With r²SCAN, we obtain for NiMnLiGe (F-43m) a Ge 4p PDOS per atom integrated over occupied states of 3.6 and a germanium 4p band centre (filled states only, Fermi level at zero) of -3.70 eV.